Computed values

Calculations on the point defect P_Zr in amorphous O₆₆.₆₇Zr₃₃.₃₃ (averaged over sites, EF = E_VBM, chemical potentials from black P and ω-Zr) with DFT-r2SCAN (remark: the same calculation in HSE06 failed its lab check; a learned potential made the glass) yield a formation energy (charge +1) of 2.65 eV, a formation energy (charge 0) of 6.33 eV and a formation energy (charge -1) of 8.62 eV. With DFT-r2SCAN, we obtain for Gd on Ga's site in amorphous Ga2O3 (mean over sites, Fermi level at the valence band's top, against hcp Gd and α-Ga) (remark: the same calculation in HSE06 failed its lab check; a learned potential made the glass) a formation energy (charge +1) of -3.15 eV and a formation energy (charge 0) of -3.16 eV.